monoclinic InGaSe2 (Cm) by rVV10 → cell volume V 212.4 Å³, number of atoms in the cell 8, volume per atom 26.55 Å³
hexagonal Ti4ZnAlC2 (P-6m2) by r2SCAN → cell volume V (Z = 1) 110.2 Å³
tetragonal WPt2Ni (P4/mmm) by PET-OMat-S (machine-learned potential) → cell volume V 58.15 Å³, number of atoms in the cell 4
orthorhombic Ti8WSb2 (Immm) by r2SCAN → cell volume V 395.3 Å³, number of atoms in the cell 22
orthorhombic Ba2La2Cu2S4TeSe (Amm2) by PBEsol+D3 → cell volume V 631.2 Å³, number of formula units Z 2
cubic ZrNb3C4 (Pm-3m) by PBEsol → cell volume V (Z = 1) 91.05 Å³
tetragonal Ba3Pd2O4Br2 (I4/mmm) by rev-vdW-DF2 → cell volume V 433.6 Å³, number of formula units Z 2
monoclinic RbLiWO4 (Cc) by r2SCAN → cell volume V (Z = 4) 506.0 Å³
tetragonal FeAuSi2 (P4/mmm) by r2SCAN → cell volume V 1040 Å³, number of atoms in the cell 76
TiPtS4 (P-3m1) by LDA → cell volume V (6 atoms) 104.5 Å³, volume per atom 17.41 Å³
tetragonal Li2MoO4 (I-42d) by r2SCAN → cell volume V 348.3 Å³, number of formula units Z 4, volume per atom 12.44 Å³
wurtzite-kesterite Ag2ZnSiS4 by r2SCAN → cell volume V (Z = 2) 333.6 Å³
cubic CoPtBe2 (Fm-3m) by PBEsol → cell volume V (16 atoms) 156.6 Å³
cubic CrRh2S4 (Fd-3m) by r2SCAN → cell volume V (Z = 8) 988.4 Å³
ZrRuGe (Pnma) by r2SCAN → cell volume V (Z = 4) 201.8 Å³
CoPd3 (P63/mmc) by PET-OMat-S (machine-learned potential) → cell volume V (8 atoms) 115.4 Å³
triclinic ScSeTe (P-1) by LDA → cell volume V 148.8 Å³, number of formula units Z 2
tetragonal Mg4RhNi (P4/mmm) by PET-OMat-S (machine-learned potential) → cell volume V 102.0 Å³, number of atoms in the cell 6
monoclinic Sc2FeSi2 (C2/m) by r2SCAN → cell volume V (Z = 4) 322.0 Å³, volume per atom 16.10 Å³
Cs2Li2Pb5 (Amm2) by r2SCAN → cell volume V (Z = 2) 731.5 Å³
monoclinic P2Se5 (P2_1/c) by vdW-DF3-opt2 → cell volume V 709.5 Å³, number of formula units Z 4
triclinic Mn2Pt3Pd3 (P1) by PBEsol → cell volume V 114.7 Å³, number of atoms in the cell 8, volume per atom 14.33 Å³
trigonal GaSi3 (P-3) by r2SCAN → cell volume V 1638 Å³, number of atoms in the cell 80
tetragonal MgZnSSe (P4/mmm) by LDA → cell volume V 69.90 Å³, number of formula units Z 1
InPS4 (I-4) by PBE → cell volume V 312.7 Å³, number of atoms in the cell 12
orthorhombic PrNiGe2 (Cmcm) by r2SCAN → cell volume V (16 atoms) 301.1 Å³, volume per atom 18.82 Å³
trigonal Hg3Zn5S6Se2 (P3m1) by PBEsol → cell volume V (16 atoms) 355.7 Å³
tetragonal RuCoPtCu (P4mm) by SevenNet-0 (machine-learned potential) → cell volume V 51.48 Å³, number of formula units Z 1
monoclinic EuZnAlP2 (P2/m) by PBE → cell volume V (Z = 2) 198.2 Å³
rhombohedral Al2S3 (R-3c) by PBEsol → cell volume V (hexagonal axes) 513.6 Å³, number of atoms in the cell 30
cubic PdSn2 (Fm-3m) by MS-B86bl → cell volume V (Z = 4) 270.5 Å³, volume per atom 22.54 Å³
rhombohedral LiSbOS (R3m) by PBEsol → cell volume V (hexagonal axes) 189.5 Å³, number of formula units Z 3, volume per atom 15.79 Å³